DFT results

LDA predicts that 6H-SiC [P63mc] (remark: doubtful: the result may have an error that comes from the set-up or the analysis) has a hole effective mass mh* harmonically averaged over directions of 0.646 mₑ. As measured, it has a hole mass of 1 m_e (6H).
HISS predicts that Mn₅FeCo₆ [Cmmm] has a total magnetic moment per atom of 2.55 μ_B/atom.
optB88-vdW gives Zr₃Ir₂RhIn₃ [P6̄2m] a density of electronic states g(E) within roughly 0.2 eV on either side of the Fermi level of 0.542 states/eV per atom.
r2SCAN+rVV10 with HSE06 band edges gives a NdHg(100) contact on TeO₂(100) (remark: this method failed a lab check: a barrier's change between two metals on one substrate; 4f levels left out) a φBn of 1.85 eV and a φBp of 2.28 eV.
HSE06 gives Ti on Nb's site in Ca2LaNbO6 [Pc] a transition level ε(+/-) measured from the VBM of 1.12 eV and a transition level ε(+/-) measured down from the CBM of 3.98 eV.
HSE06 predicts that ScZn₃AlO₆ [R3m] has a computed Eg^dir of 3.901 eV and a hole effective mass mh* harmonically averaged over directions of 1.177 mₑ.
r2SCAN predicts that CsAsF₆ [R3̄] has an rms displacement of Cs along c at 298 K of 0.212 angstrom, a u_rms,⊥c(Cs, 298 K) of 0.166 angstrom, an rms displacement of As along c at 298 K of 0.206 angstrom, a u_rms,⊥c(As, 298 K) of 0.140 angstrom, an rms displacement of F along c at 298 K of 0.250 angstrom and a u_rms,⊥c(F, 298 K) of 0.197 angstrom.
r2SCAN+rVV10 gives K₂NdTmS₄ [P2/m] (remark: 4f levels left out) a convex hull distance ΔE_hull of 11 meV per atom and a volumetric mass density of 4.14 g/cm³.
r2SCAN gives BaAl₄As₂O₁₂ [I4/m] (absolute temperature 300 K) a grain-interior phonon thermal conductivity parallel to a at 100 nm grain size of 6.1 W/(m·K), a phonon thermal conductivity in the b direction inside one 100 nm grain of 6.1 W/(m·K) and a lattice thermal conductivity κL of an individual 100 nm crystallite along the c axis of 10 W/(m·K).
r2SCAN predicts that RbLaSi(CN₂)₄ [I4̄] has a number of 4p electrons per rubidium atom in filled states of 6.0, an occupied Rb 4p band centre relative to the VBM of -9.89 eV, a number of 5d electrons per lanthanum atom in filled states of 1.3, an occupied La 5d band centre relative to the VBM of -3.47 eV, a number of 4f electrons per lanthanum atom in filled states of 0.2 and an occupied La 4f band centre relative to the VBM of -2.25 eV.
r2SCAN gives Hf5H4S2 [I4/mmm] (face: (0 0 1)) a weighted surface energy of the Wulff shape of 0.52 J/m², a Wulff area ratio A_{hkl}/A_total for the dominant form of 78 %, a Wulff shape flatness of 6.82, an elongation of the equilibrium crystal shape of 1, a sphericity of the equilibrium crystal shape of 0.54 and an E_form (5 nm NP) of -0.767 eV atom⁻¹.
r2SCAN+rVV10 gives MgZn₂Cl₆ [Ibam] an EFG Vzz (Mg) of -0.71 ×10²¹ V/m², an asymmetry parameter of the electric field gradient at Mg of 0.95, a Mg quadrupolar coupling constant CQ (absolute value) of 3.42 MHz, a highest-frequency Mg NQR line of 0.911 MHz, an EFG Vzz (Zn) of -1.62 ×10²¹ V/m² and an asymmetry parameter of the electric field gradient at Zn of 0.81.
HISS gives a (100) film of Fe2Pt2Ni5 (about 12 Å thick (on the ordered crystal's own axes), with Pd for the outermost Ni) a computed band gap of 0.00 eV.
r2SCAN+rVV10 with HSE06 band edges predicts that Sm on Y's site in BaYCuSe3 [Cmcm] (in the growth that favours it most) has a defect formation energy at the valence band maximum (q = 0) of 0.09 eV.
r2SCAN shifted to the HSE06 gap predicts that double perovskite La₂ZnIrO₆ has a zero-frequency electronic refractive index of 2.50, an ε_inf of 6.24, a 589 nm refractive index of 1.67, a long-wavelength birefringence of 0.144, a double refraction for 589 nm light of 0.268 and a photon energy at which the direct absorption coefficient reaches 1 μm⁻¹ of 1.47 eV.
r2SCAN+rVV10 gives CsNaPaBr₆ [P3̄1c] an E_form of -1.81 eV atom⁻¹.
HSE06 gives K3NdSm2Se6 [C2/m] (remark: 4f levels left out) a computed band gap of 2.64 eV.
r2SCAN+rVV10 predicts that Rh(111)/B-terminated TiB₂(0001) (aluminium diboride type) has an interfacial spacing d of 1.91 angstrom.
r2SCAN gives LiNb₈O₁₄ [Pbam] a volume magnetization μ0M of 0.042 T and a spin polarization of the density of states at the Fermi level of -79 %.
r2SCAN predicts that La₆Rh₂In [C2/m] has a maximum ρλ over the transport axes of 25.3 ×10⁻¹⁶ Ω m².
r2SCAN gives Na3PS4 [I-43m] (remark: signs depend on the cell's orientation) an electrooptic constant r41 of -2.68 pm/V.
r2SCAN gives rutile HfO₂ (non-spin-polarized) a volumetric mass density of 9.27 g/cm³ and a cohesion energy of 7.78 eV atom⁻¹. In the lab, HfO2 (phase not stated) shows a density of 10.2 g/cm³ and a cohesive energy of 7.98 eV per atom (atomization enthalpy at 298 K, from measured heats, thermochemical cycle).
r2SCAN gives Ag₇Zn₃ [C2/m] an absorptive part of the interband relative permittivity at 0.5 eV of 91, an absorptive part of the interband relative permittivity at 0.75 eV of 24, an absorptive part of the interband relative permittivity at 1 eV of 10, an absorptive part of the interband relative permittivity at 1.25 eV of 6.1, an absorptive part of the interband relative permittivity at 1.5 eV of 3.9 and an absorptive part of the interband relative permittivity at 2 eV of 3.1.
HSE06+D3 gives a sheet of Pt2S3Se [P2/m] (1 layer) a cleaving energy of 0.33 J/m².
r2SCAN+U+rVV10 shifted to the HSE06 gap gives KTlMnBr₄ [P2₁/m] a zero-frequency electronic refractive index of 1.87, an ε_inf of 3.50, a 589 nm refractive index of 1.92, a long-wavelength birefringence of 0.051, a double refraction for 589 nm light of 0.057 and a V-number of 24.
optB88-vdW predicts that Ag₂HgSe₄ [I4₁/a] has a VRH shear modulus G of 8.17 GPa, a VRH-averaged elastic modulus E of 22.80 GPa, a stiffness matrix element C11 of 50.29 GPa, a stiffness matrix element C12 of 42.05 GPa, a stiffness matrix element C13 of 23.58 GPa and a stiffness matrix element C33 of 52.85 GPa.
r2SCAN gives GeNb3O6 [P63/mcm] an O quadrupolar coupling constant CQ (absolute value) of 1.68 MHz and a highest-frequency O NQR line of 0.458 MHz.
HSE06 gives HgCoV2O7 [C2] a computed minimum direct band gap of 2.87 eV and a computed band gap including spin-orbit coupling of 2.85 eV.
r2SCAN predicts that LaPdCuGa₂ [I4̄m2] has a number of 5d electrons per lanthanum atom in filled states of 2.0, a band center ε_5d − EF of occupied La states of -2.31 eV, a number of 4f electrons per lanthanum atom in filled states of 0.1, a band center ε_4f − EF of occupied La states of -1.86 eV, a number of 4d electrons per palladium atom in filled states of 9.3 and a band center ε_4d − EF of occupied Pd states of -3.35 eV.
r2SCAN predicts that chalcopyrite MgSnP₂ has a G-modulus of 29.5 GPa, a Young modulus of 76.4 GPa, a Poisson's ratio (μ) of 0.30, a volumetric mass density of 3.40 g/cm³, a hydrostatic bulk modulus of 62.7 GPa and a universal anisotropy index A^U of 0.77.
PBEsol gives Ta₈PdPt [P1̄] a density of electronic states g(E) within roughly 0.4 eV on either side of the Fermi level of 0.809 states/eV per atom, a VRH shear modulus G of 74.98 GPa, a VRH-averaged elastic modulus E of 202.1 GPa, a highest zone-center phonon frequency of the computed cell of 190.1 cm-1, an energy relative to the composition-weighted average of Ta₄Pt and Ta₄Pd in their I4/m forms of -1.756 meV per atom and a Poisson's ratio νH in the Hill approximation of 0.348.
r2SCAN predicts that CaLaRh₅As₂ [P4/mmm] has a number of 4s electrons per arsenic atom in filled states of 1.6, a band center ε_4s − EF of occupied As states of -12.28 eV, a number of 4p electrons per arsenic atom in filled states of 3.5 and a band center ε_4p − EF of occupied As states of -4.64 eV.